Calculated properties

orthorhombic AtO₂PbSb (space group Cmcm) by r2SCAN => electron mass (along a) 0.32 m_e, electron mass (along c) 0.35 m_e, electron mass (along b) 0.40 m_e
monoclinic C₈H₁₀Br₂MnN₄O₂ (space group C2/c) by r²SCAN+rVV10 => electron mass (along b) 4.0 m_e, electron mass (along a) 9.4 m_e
Na4LiVCl8 (space group Cmmm) by r²SCAN+U => electron mass (along a) 17 m_e, electron mass (along c) 34 m_e
tetragonal Cl₄LiY (space group I4₁/a) by r2SCAN => electron mass (in the ab plane) 11 m_e, electron mass (along c) 2.5 m_e